* LiCoGa5 in P4/mmm: DFT (r2SCAN) real part of the dielectric constant at a wavelength of 633 nm -5.6, absorptive part ε_2 of the complex permittivity for 633 nm light 29
* CuHfSnS4 in Imma: DFT (r2SCAN) real part of the dielectric constant at a wavelength of 633 nm 7.5, absorptive part ε_2 of the complex permittivity for 633 nm light 9.2
* C14 Laves phase DyMg2: DFT (r2SCAN) real part of the dielectric constant at a wavelength of 633 nm -3.8, absorptive part ε_2 of the complex permittivity for 633 nm light 9.9
* Mg2Pd4GaSn in R-3m: DFT (r2SCAN) real part of the dielectric constant at a wavelength of 633 nm -7.5, absorptive part ε_2 of the complex permittivity for 633 nm light 3.3
* ScHfRu2 in Fm-3m: DFT (r2SCAN) real part of the dielectric constant at a wavelength of 633 nm 5.6, absorptive part ε_2 of the complex permittivity for 633 nm light 19
* Ba3Au4As4 in C2/m: r2SCAN+rVV10 real part of the dielectric constant at a wavelength of 633 nm 4.8, absorptive part ε_2 of the complex permittivity for 633 nm light 16
* BiPtGaO6 in P-31c: DFT (r2SCAN) real part of the dielectric constant at a wavelength of 633 nm 3.5, absorptive part ε_2 of the complex permittivity for 633 nm light 3.4
* Sc6CuAg5 in Immm: DFT (r2SCAN) real part of the dielectric constant at a wavelength of 633 nm -2.3, absorptive part ε_2 of the complex permittivity for 633 nm light 6.5